Computed values

[PBEsol+D3(BJ)] LiTePSe (#160) (remark: doubtful: it includes the strain energy of another functional's geometry): heat of formation = -0.15 eV atom⁻¹
[r2SCAN] nickel(II) sulfide (#198): heat of formation = -0.41 eV atom⁻¹ [expt.: NiS (millerite, R3m): formation enthalpy -84.9 kJ/mol, or -0.44 eV/atom (298.15 K)]
[r2SCAN] Ga3VO7 (gallium vanadium oxide) (#160): heat of formation = -2.20 eV atom⁻¹
[MACE-MPA-0 (machine-learned potential)] TiWAl intermetallic (#42): heat of formation = -0.17 eV atom⁻¹
[HSE06] Sc3AlO6 (scandium aluminum oxide) (#36): heat of formation = -3.51 eV atom⁻¹
[PBEsol] NaAsF4 (#31): heat of formation = -2.24 eV atom⁻¹
[SCAN] chalcocyanite (copper sulfate): heat of formation = -1.27 eV atom⁻¹ [expt.: formation enthalpy -771.4 kJ/mol, or -1.333 eV/atom (orthorhombic)]
[r2SCAN] BaSrSc4O8 (barium strontium scandium oxide) (#1) (remark: doubtful: it includes the strain energy of another functional's geometry): heat of formation = -3.45 eV atom⁻¹
[r2SCAN+rVV10] Cs3GaBr4 (cesium gallium bromide) (#31): heat of formation = -1.62 eV atom⁻¹
[r2SCAN+rVV10] La3AgSnSe7 (lanthanum silver tin selenide) (#173): heat of formation = -1.64 eV atom⁻¹
[r2SCAN+rVV10] Cs2Cd5SnSe8 (P-42m): heat of formation = -0.73 eV atom⁻¹
[AM05] NaK3Br4 (sodium potassium bromide) (#65) (remark: doubtful: it includes the strain energy of another functional's geometry): heat of formation = -1.71 eV atom⁻¹